First-principles data

Within HSE06 with spin–orbit coupling, holes in ordered Sr$_{0.2}$Ca$_{0.8}$Se (C2/m) is found to have a Seebeck coefficient at 300 K and a carrier concentration of 1e+18 cm⁻³ of 484 μV K⁻¹, a Seebeck coefficient at 300 K and a carrier concentration of 1e+19 cm⁻³ of 288 μV K⁻¹, a Seebeck coefficient at 300 K and a carrier concentration of 1e+20 cm⁻³ of 115 μV K⁻¹ and a Seebeck coefficient at 300 K and a carrier concentration of 1e+21 cm⁻³ of 33 μV K⁻¹.
Ru$_9$VNb$_2$ (P4/mmm) was studied in DFT (r2SCAN), where its interband ε$_2$ at 0.5 eV equals 134, its interband ε$_2$ at 0.75 eV equals 68, its interband ε$_2$ at 1 eV equals 55, its interband ε$_2$ at 1.25 eV equals 40, its interband ε$_2$ at 1.5 eV equals 36 and its interband ε$_2$ at 2 eV equals 35.